Computed values

Q: What does r²SCAN+U+rVV10 give for monoclinic Cs3CoCl7 (No. 14)?
A: The electron mass 24° off the a-axis is 2.3 m_e and the electron effective mass along an axis tilted 14 degrees from [101] is 2.5 m_e.

Task: estimate the r²SCAN result for orthorhombic Bi3TaO7 (No. 20).
Answer: effective mass of electrons along the crystallographic a axis 0.58 m_e, effective electron mass in the b direction 0.67 m_e and m_e* along c 1.0 m_e

Task: estimate the r²SCAN result for monoclinic CaZrSi2O7 (No. 5).
Answer: effective electron mass along c* 2.4 m_e, effective mass of electrons along the crystallographic a axis 4.2 m_e and effective electron mass in the b direction 5.2 m_e

Task: estimate the r²SCAN result for Ag2GeS3 (P21/c).
Answer: electron mass in a direction 24° away from the perpendicular to the b–c plane 0.20 m_e, effective electron mass in the b direction 0.23 m_e and electron effective mass along an axis tilted 5 degrees from [10−1] 0.24 m_e

Task: estimate the r²SCAN+rVV10 result for trigonal NaLi2CeBi2 (No. 164).
Answer: effective mass of conduction electrons within the a–b plane 2.4 m_e and m_e* along c 3.2 m_e

Q: What does r²SCAN give for LiAgV2O4F4 (P2/c)?
A: The electron mass 2° off the c-axis is 9.2 m_e and the effective electron mass in the b direction is 33 m_e.

Task: estimate the r²SCAN+rVV10 result for orthorhombic Cu3TaTe2Se2 (No. 35).
Answer: effective mass of electrons along the crystallographic a axis 0.69 m_e, effective electron mass in the b direction 1.0 m_e and m_e* along c 1.8 m_e

Task: estimate the r²SCAN result for monoclinic CuCrZrS4 (No. 10).
Answer: effective electron mass in the b direction 0.23 m_e, electron effective mass along an axis tilted 2 degrees from [101] 0.92 m_e and electron mass 28° off the a-axis 20 m_e

Q: What does r²SCAN+rVV10 give for C16H11N2OP (P-1)?
A: The electron mass 6° off the a-axis is 3.2 m_e and the effective electron mass at 11° to the b* axis is 13 m_e.

Q: What does r²SCAN give for monoclinic Na3SmTm2O6 (No. 12)?
A: The electron mass 7° off the a-axis is 0.42 m_e, the effective electron mass in the b direction is 0.43 m_e and the effective electron mass at 7° to the ab-plane normal is 0.46 m_e.

Task: estimate the r²SCAN+rVV10 result for monoclinic GaPSe4 (No. 14).
Answer: effective electron mass in the b direction 0.71 m_e, electron mass 14° off the a-axis 0.91 m_e and effective electron mass at 14° to the ab-plane normal 2.1 m_e

Task: estimate the r²SCAN result for LaAuO2 (Immm).
Answer: effective mass of electrons along the crystallographic a axis 0.30 m_e, effective electron mass in the b direction 0.67 m_e and m_e* along c 8.5 m_e

Task: estimate the r²SCAN result for Ag2Cr3TaS8 (P2/m).
Answer: effective electron mass in the b direction 0.41 m_e, electron effective mass along an axis tilted 21 degrees from [101] 2.3 m_e and electron mass 22° off the a-axis 5.9 m_e

Q: What does r²SCAN+U+rVV10 give for triclinic FeAuBr3Cl (No. 1)?
A: The m_e* along [110] is 9.1 m_e.

Task: estimate the r²SCAN result for InSb2O4Cl (P4/mmm).
Answer: effective mass of conduction electrons within the a–b plane 0.26 m_e and m_e* along c 0.38 m_e

Q: What does r²SCAN give for Yb(BH4)2 (P42/m)?
A: The effective mass of conduction electrons within the a–b plane is 0.82 m_e and the m_e* along c is 0.49 m_e.

Q: What does r²SCAN give for hexagonal Rb3Co2H9 (No. 194)?
A: The effective mass of conduction electrons within the a–b plane is 2.8 m_e and the m_e* along c is 1.2 m_e.

Q: What does r²SCAN+rVV10 give for orthorhombic Na4BaCl6 (No. 63)?
A: The effective mass of electrons along the crystallographic a axis is 0.51 m_e and the effective electron mass in the b direction is 0.98 m_e.

Task: estimate the r²SCAN+U result for tetragonal Ti4O5 (No. 87).
Answer: effective mass of conduction electrons within the a–b plane 1.0 m_e and m_e* along c 1.4 m_e

Task: estimate the r²SCAN result for trigonal BiMgRuO6 (No. 163).
Answer: effective mass of conduction electrons within the a–b plane 1.2 m_e and m_e* along c 11 m_e

Task: estimate the r²SCAN+rVV10 result for triclinic C30H26F8N4O2 (No. 2).
Answer: electron effective mass along an axis tilted 9 degrees from [111] 4.6 m_e and electron mass 11° off the a-axis 25 m_e

Task: estimate the r²SCAN+U result for triclinic Li2FeWO6 (No. 1).
Answer: electron mass 20° off the c-axis 0.83 m_e and electron mass 20° off the a-axis 1.8 m_e

Q: What does r²SCAN+rVV10 give for orthorhombic Cs3OCl (No. 62)?
A: The effective electron mass in the b direction is 0.37 m_e, the m_e* along c is 0.40 m_e and the effective mass of electrons along the crystallographic a axis is 0.40 m_e.

Task: estimate the r²SCAN+rVV10 result for CeGdH2Cl4 (P-6m2).
Answer: effective mass of conduction electrons within the a–b plane 36 m_e